DFT results

orthorhombic sodium calcium bismuth oxide NaCa2BiO5 in Immm, No. 71; DFT-LDA (remark: doubtful); hole effective mass (harmonic mean over directions) 1.949 mₑ
tetragonal Tl2TeO2F4 in I4/m, No. 87; r2SCAN meta-GGA; hole effective mass (harmonic mean over directions) 1.325 mₑ; elastic stiffness coefficient c11 31.31 GPa; elastic stiffness coefficient c12 18.66 GPa; elastic stiffness coefficient c13 18.97 GPa; elastic stiffness coefficient c33 33.97 GPa